DFT results

Te2S3 [P21]
functional: r2SCAN+rVV10
unit cell volume (80 atoms): 2396 Å³

L12 Au3Ni [Pm-3m]
functional: MACE-MPA-0 (machine-learned potential)
unit cell volume (4 atoms): 65.39 Å³
volume per atom: 16.35 Å³

Ag2BeCl4 [Fd-3m, no. 227]
functional: r2SCAN+rVV10
unit cell volume: 1141 Å³
number of formula units Z: 8
volume per atom: 20.37 Å³

In2S3 [R-3, no. 148]
functional: DFT-r2SCAN
unit cell volume (hexagonal axes, Z = 6): 693.4 Å³